First-principles data

At the r²SCAN+rVV10 shifted to the HSE06 gap level, Rb2LiInP2 in Ibam, No. 72 shows a calculated onset energy in excess of the band gap Eg of 0.22 eV, an E_onset (direct absorption, α = 10/μm) of 2.66 eV, a coefficient of direct absorption for 589 nm light of 0.67 per μm and a limiting efficiency of a 0.5-micrometre-thick solar cell based on the direct absorption spectrum of 17.9 %.

According to r²SCAN shifted to the HSE06 gap, Li2NpPuN4 in I-4m2, No. 119 has a calculated onset energy in excess of the band gap Eg of 0.17 eV, an E_onset (direct absorption, α = 10/μm) of 1.71 eV, a coefficient of direct absorption for 589 nm light of 22 per μm and a limiting efficiency of a 0.5-micrometre-thick solar cell based on the direct absorption spectrum of 28.1 %.

At the r²SCAN+rVV10 shifted to the HSE06 gap level, Ba8AuBi5 in I-4, No. 82 shows a calculated onset energy in excess of the band gap Eg of 0.15 eV, an E_onset (direct absorption, α = 10/μm) of 1.37 eV, a coefficient of direct absorption for 589 nm light of 30 per μm and a limiting efficiency of a 0.5-micrometre-thick solar cell based on the direct absorption spectrum of 27.8 %.

According to r²SCAN+U+rVV10 shifted to the HSE06 gap, Rb2WBr2F4 in I4/mmm, No. 139 has a calculated onset energy in excess of the band gap Eg of 1.38 eV, an E_onset (direct absorption, α = 10/μm) of 5.38 eV, a coefficient of direct absorption for 589 nm light of 0.00 per μm and a limiting efficiency of a 0.5-micrometre-thick solar cell based on the direct absorption spectrum of 0.2 %.